First-principles data

formula  symmetry  theory  result
Zr3WMn8  P1, #1  r2SCAN  Zr 4d projected DOS at the Fermi level (states/eV per Zr atom) 0.77; W 5d projected DOS at the Fermi level (states/eV per W atom) 0.78; Mn 3d projected DOS at the Fermi level (states/eV per Mn atom) 0.44
Ba4HfNb9O18  P4/mmm, #123  r2SCAN  Ba 5d projected DOS at the Fermi level (states/eV per Ba atom) 0.018; Hf 5d projected DOS at the Fermi level (states/eV per Hf atom) 0.024; Nb 4d projected DOS at the Fermi level (states/eV per Nb atom) 0.43; O 2p projected DOS at the Fermi level (states/eV per O atom) 0.027
Ba8Au2In3  Cmmm  r2SCAN  Ba 5d projected DOS at the Fermi level (states/eV per Ba atom) 0.92; Au 5d projected DOS at the Fermi level (states/eV per Au atom) 0.054; In 5s projected DOS at the Fermi level (states/eV per In atom) 0.035; In 5p projected DOS at the Fermi level (states/eV per In atom) 0.93
Sn3P4  R-3m, #166  r2SCAN+rVV10  Sn 5s projected DOS at the Fermi level (states/eV per Sn atom) 0.12; Sn 5p projected DOS at the Fermi level (states/eV per Sn atom) 0.091; P 3p projected DOS at the Fermi level (states/eV per P atom) 0.16
Mg2IrAg  P4/mmm, #123  r2SCAN  Ir 5d projected DOS at the Fermi level (states/eV per Ir atom) 0.30; Ag 4d projected DOS at the Fermi level (states/eV per Ag atom) 0.033
Cr2Co21B6  Fm-3m, #225  r2SCAN  Cr 3d projected DOS at the Fermi level (states/eV per Cr atom) 1.00; Co 3d projected DOS at the Fermi level (states/eV per Co atom) 1.03; B 2p projected DOS at the Fermi level (states/eV per B atom) 0.19
Cu2Au8Ge  Immm  r2SCAN  Cu 3d projected DOS at the Fermi level (states/eV per Cu atom) 0.12; Au 5d projected DOS at the Fermi level (states/eV per Au atom) 0.11; Ge 4s projected DOS at the Fermi level (states/eV per Ge atom) 0.067; Ge 4p projected DOS at the Fermi level (states/eV per Ge atom) 0.66
TiPd4Zn2Ga  P4/mmm, #123  r2SCAN  Ti 3d projected DOS at the Fermi level (states/eV per Ti atom) 1.39; Pd 4d projected DOS at the Fermi level (states/eV per Pd atom) 0.22; Zn 3d projected DOS at the Fermi level (states/eV per Zn atom) 0.007; Ga 4s projected DOS at the Fermi level (states/eV per Ga atom) 0.071; Ga 4p projected DOS at the Fermi level (states/eV per Ga atom) 0.36
BaSr2Sn6  P6/mmm  r2SCAN  Ba 5d projected DOS at the Fermi level (states/eV per Ba atom) 0.33; Sr 4d projected DOS at the Fermi level (states/eV per Sr atom) 0.26; Sn 5s projected DOS at the Fermi level (states/eV per Sn atom) 0.11; Sn 5p projected DOS at the Fermi level (states/eV per Sn atom) 0.33
ZrCrAl  Imma  r2SCAN  Zr 4d projected DOS at the Fermi level (states/eV per Zr atom) 0.89; Cr 3d projected DOS at the Fermi level (states/eV per Cr atom) 0.46; Al 3p projected DOS at the Fermi level (states/eV per Al atom) 0.18
L21 Co2VAl  -  r2SCAN  Co 3d projected DOS at the Fermi level (states/eV per Co atom) 0.19; V 3d projected DOS at the Fermi level (states/eV per V atom) 0.58; Al 3p projected DOS at the Fermi level (states/eV per Al atom) 0.10
RuInSn2  Cmcm, #63  r2SCAN  Ru 4d projected DOS at the Fermi level (states/eV per Ru atom) 0.66; In 5s projected DOS at the Fermi level (states/eV per In atom) 0.12; In 5p projected DOS at the Fermi level (states/eV per In atom) 0.22; Sn 5s projected DOS at the Fermi level (states/eV per Sn atom) 0.048; Sn 5p projected DOS at the Fermi level (states/eV per Sn atom) 0.28
CuAl2-type FeSn2  -  r2SCAN  Fe 3d projected DOS at the Fermi level (states/eV per Fe atom) 0.25; Sn 5s projected DOS at the Fermi level (states/eV per Sn atom) 0.039; Sn 5p projected DOS at the Fermi level (states/eV per Sn atom) 0.10
YIrCu4  F-43m  r2SCAN  Y 4d projected DOS at the Fermi level (states/eV per Y atom) 1.29; Ir 5d projected DOS at the Fermi level (states/eV per Ir atom) 0.87; Cu 3d projected DOS at the Fermi level (states/eV per Cu atom) 0.17
Mg3Rh3In  R-3m  r2SCAN  Rh 4d projected DOS at the Fermi level (states/eV per Rh atom) 0.30; In 5s projected DOS at the Fermi level (states/eV per In atom) 0.054; In 5p projected DOS at the Fermi level (states/eV per In atom) 0.38
Ru3Rh  P-6m2, #187  r2SCAN  Ru 4d projected DOS at the Fermi level (states/eV per Ru atom) 0.69; Rh 4d projected DOS at the Fermi level (states/eV per Rh atom) 0.91
La3Mg2Ag3  P63/mcm, #193  r2SCAN  La 5d projected DOS at the Fermi level (states/eV per La atom) 1.42; La 4f projected DOS at the Fermi level (states/eV per La atom) 0.13; Ag 4d projected DOS at the Fermi level (states/eV per Ag atom) 0.053
SrCuSn2Se4  Cmcm, #63  r2SCAN+rVV10  Sr 4d projected DOS at the Fermi level (states/eV per Sr atom) 0.12; Cu 3d projected DOS at the Fermi level (states/eV per Cu atom) 0.17; Sn 5s projected DOS at the Fermi level (states/eV per Sn atom) 0.29; Sn 5p projected DOS at the Fermi level (states/eV per Sn atom) 0.086; Se 4p projected DOS at the Fermi level (states/eV per Se atom) 0.29
CaYPt  C2/m, #12  r2SCAN  Ca 3d projected DOS at the Fermi level (states/eV per Ca atom) 0.51; Y 4d projected DOS at the Fermi level (states/eV per Y atom) 1.31; Pt 5d projected DOS at the Fermi level (states/eV per Pt atom) 0.11
Au8Ga3  Cmmm, #65  r2SCAN  Au 5d projected DOS at the Fermi level (states/eV per Au atom) 0.11; Ga 4s projected DOS at the Fermi level (states/eV per Ga atom) 0.11; Ga 4p projected DOS at the Fermi level (states/eV per Ga atom) 0.40
YRu2Ga2B  P4/mmm, #123  r2SCAN  Y 4d projected DOS at the Fermi level (states/eV per Y atom) 0.32; Ru 4d projected DOS at the Fermi level (states/eV per Ru atom) 0.42; Ga 4s projected DOS at the Fermi level (states/eV per Ga atom) 0.020; Ga 4p projected DOS at the Fermi level (states/eV per Ga atom) 0.18; B 2p projected DOS at the Fermi level (states/eV per B atom) 0.066
InSn4Bi  C2/m, #12  r2SCAN  In 5s projected DOS at the Fermi level (states/eV per In atom) 0.13; In 5p projected DOS at the Fermi level (states/eV per In atom) 0.24; Sn 5s projected DOS at the Fermi level (states/eV per Sn atom) 0.071; Sn 5p projected DOS at the Fermi level (states/eV per Sn atom) 0.42; Bi 6s projected DOS at the Fermi level (states/eV per Bi atom) 0.037; Bi 6p projected DOS at the Fermi level (states/eV per Bi atom) 0.45
DyScSb  P4/nmm  r2SCAN+rVV10  Dy 5d projected DOS at the Fermi level (states/eV per Dy atom) 0.79; Sc 3d projected DOS at the Fermi level (states/eV per Sc atom) 0.86; Sb 5s projected DOS at the Fermi level (states/eV per Sb atom) 0.006; Sb 5p projected DOS at the Fermi level (states/eV per Sb atom) 0.087
ScTiRh6  P4/mmm  r2SCAN  Sc 3d projected DOS at the Fermi level (states/eV per Sc atom) 0.52; Ti 3d projected DOS at the Fermi level (states/eV per Ti atom) 0.78; Rh 4d projected DOS at the Fermi level (states/eV per Rh atom) 0.77